{"formula": "SrEu2AsCl3", "sg": "P4/mmm, tetragonal", "xc": "r²SCAN+rVV10", "volume [Å³/atom]": 30}